Calculated properties

K₂AtBr [R3̄m]
functional: r²SCAN+rVV10
electron band mass: 0.33 m0

n-butane (C₄H₁₀), at p = 1 GPa
functional: rVV10
remark: doubtful
electron band mass: 1.75 m0